DFT results

MgPdAuIn [F-43m] by r2SCAN => shear modulus 30.6 GPa, modulus of elasticity 84.3 GPa, Poisson coefficient 0.38, density 10.5 g/cm3, incompressibility K 114 GPa, A_U 4.1
strontium yttrium niobate (Sr2YNbO6) [P2_1/c, No. 14] by r2SCAN => shear modulus 77.5 GPa, modulus of elasticity 198 GPa, Poisson coefficient 0.28, density 5.34 g/cm3, incompressibility K 147 GPa, A_U 0.10
PbMn2O6 [P-31m, No. 162] by r2SCAN+U => shear modulus 90 GPa, modulus of elasticity 233 GPa
Sc4NiCu2Al [R-3m, No. 166] by r2SCAN => shear modulus 41.2 GPa, modulus of elasticity 108 GPa, Poisson coefficient 0.31, density 4.73 g/cm3, incompressibility K 95.6 GPa, A_U 0.60
Au2O(TeO3)2 [Pba2, No. 32] by r2SCAN+rVV10 => shear modulus 20.1 GPa, modulus of elasticity 52.3 GPa, Poisson coefficient 0.30, density 7.80 g/cm3, incompressibility K 35.5 GPa, A_U 3.9
Tm4Mn4Sn7 [I4/mmm, No. 139] by r2SCAN => shear modulus 47.7 GPa, modulus of elasticity 117 GPa, Poisson coefficient 0.22, density 8.63 g/cm3, incompressibility K 70.6 GPa, A_U 0.06
Ba2Pt3Ga [Pmm2, No. 25] by r2SCAN => shear modulus 23.5 GPa, modulus of elasticity 63.6 GPa, Poisson coefficient 0.35, density 9.82 g/cm3, incompressibility K 66.7 GPa, A_U 0.49
Ca7MnRu16O48 [P-31m, No. 162] by r2SCAN => shear modulus 49 GPa, modulus of elasticity 128 GPa